Calculated properties

Task: estimate the r2SCAN+rVV10 result for Ag1 Ga1 Se4 Si1 (space group I-4, tetragonal).
Answer: conventional cell volume (14 atoms) 338.8 Å³

Task: estimate the DFT-r2SCAN result for Ba2 O4 Tc1 (space group I4/mmm, tetragonal).
Answer: conventional cell volume (14 atoms) 217.3 Å³ and volume per atom 15.52 Å³

Task: estimate the PET-OMat-S (machine-learned potential) result for Ge2 Sb2 Te5 (space group Cm, monoclinic).
Answer: conventional cell volume 581.1 Å³ and number of formula units Z 2

Task: estimate the DFT-PBEsol result for SrPdZn2 (space group R3m).
Answer: conventional cell volume (hexagonal axes, Z = 3) 263.2 Å³

Q: What does PET-OMAD-S (machine-learned potential) give for MoPt2-type VPt₂ (space group Immm, orthorhombic)?
A: The conventional cell volume is 84.91 Å³, the number of formula units Z is 2 and the volume per atom is 14.15 Å³.

Task: estimate the DFT-PBEsol result for Cd1 Pb1 Se2 (space group Pmn2₁, orthorhombic).
Answer: conventional cell volume 210.0 Å³ and number of atoms in the cell 8

Task: estimate the DFT-r2SCAN result for Gd3Ni2Pb (space group P21/m).
Answer: conventional cell volume 287.8 Å³ and number of atoms in the cell 12

Q: What does r2SCAN+rVV10 give for Cd1 Cl8 Cs3 Tl3 (space group R-3m, rhombohedral)?
A: The conventional cell volume (hexagonal axes) is 1670 Å³, the number of formula units Z is 3 and the volume per atom is 37.12 Å³.

Q: What does DFT-r2SCAN give for Ca1 Fe2 Se4 (space group C2/c, monoclinic)?
A: The conventional cell volume is 745.6 Å³ and the number of atoms in the cell is 28.

Task: estimate the MACE-MPA-0 (machine-learned potential) result for In4 N3 P1 (space group P-43m, cubic).
Answer: conventional cell volume 144.0 Å³ and number of formula units Z 1

Task: estimate the DFT-r2SCAN result for La1 Na1 O6 Ti2 (space group R32, rhombohedral).
Answer: conventional cell volume (hexagonal axes, 30 atoms) 345.3 Å³

Task: estimate the PET-OMat-S (machine-learned potential) result for Al3 Co2 (space group P-3m1, trigonal).
Answer: conventional cell volume (5 atoms) 68.32 Å³